At the MS-B86bl level, IrScY(001) surface in Pnma, #62 (12.8 Å film) shows a work function of 2.86 eV.

According to r2SCAN+rVV10, As4Ca3(101) surface in Fdd2, #43 (terminated by As over As and Ca) has a work function of 4.13 eV.

According to r2SCAN meta-GGA, Ca3O7Ru2(100) surface in P2/c, #13 (terminated by O over Ca) has a work function of 2.49 eV.

According to optB88-vdW, the (110) surface of LiCu2Si in Fm-3m (6.0 Å film) has a work function of 4.23 eV.

According to OFR2, C2NTi8(001) surface in C2/m, #12 (9.0 Å film) has a work function of 4.36 eV.

At the r2SCAN meta-GGA level, Al8Hf2Ni(113) surface in P4/mmm, #123 (terminated by 2 Al over HfAl) shows a work function of 4.54 eV.

According to r2SCAN meta-GGA, B6Nb2Ta3(101) surface in Cmmm, #65 has a work function of 4.23 eV.

According to r2SCAN meta-GGA, HfZn6Zr(10-11) surface in P-6m2, #187 (terminated by 2 Zn over HfZn) has a work function of 4.30 eV.

At the r2SCAN meta-GGA level, AlCu3(0001) surface in P63/mmc, #194 shows a work function of 4.89 eV.

At the SCAN level, AlAsB2P2(100) surface in I-4m2, #119 (8.6 Å film) shows a work function of 4.96 eV.

According to r2SCAN meta-GGA, AgPdPtZn(001) surface in P4mm, #99 (terminated by Pt over Zn) has a work function of 5.46 eV.

According to r2SCAN+rVV10, the (100) surface of La2NiSb in Pnma (ending in Sb over La) has a work function of 3.27 eV.

At the r2SCAN meta-GGA level, Cd2PdY(112) surface in Cmcm, #63 shows a work function of 3.91 eV.

At the r2SCAN+rVV10 level, AgMgSn2Te4(100) surface in P2/m, #10 (terminated by a half layer of Sn over 2 Te) shows a work function of 4.54 eV.

At the r2SCAN meta-GGA level, MnS8Ta4(0001) surface in P63/mmc, #194 (terminated by Mn over 4 S) shows a work function of 3.17 eV.

According to MS-PBEl, AlLaPt(001) surface in Pnma, #62 (15.6 Å film) has a work function of 2.60 eV.

According to r2SCAN+rVV10, AgCu2SbTe4(101) surface in I-42m, #121 (terminated by a half layer of Te over Ag) has a work function of 5.08 eV.

According to DFT-LDA, Cu2Mg3(10-1) surface in C2/m, #12 has a work function of 3.44 eV.

At the TM level, AuCa2Ga(010) surface in Amm2, #38 (8.2 Å film) shows a work function of 3.12 eV.

At the r2SCAN meta-GGA level, GeNb4Ni(332) surface in P4/mcc, #124 (no spin) shows a work function of 4.25 eV.

According to BEEF-vdW, CaNbO3(11-20) surface in R3c, #161 (11.1 Å film) has a work function of 3.39 eV.

At the r2SCAN meta-GGA level, hexagonal NNi3(11-22) surface (no spin) shows a work function of 4.70 eV.

At the DFT (PBEsol) level, La5NiTe2(010) surface in Pbam, #55 (18.8 Å film) shows a work function of 2.84 eV.

At the r2SCAN+D3(BJ) level, the (010) surface of Ta2NbW3 in Cmmm (13.6 Å film) shows a work function of 4.76 eV.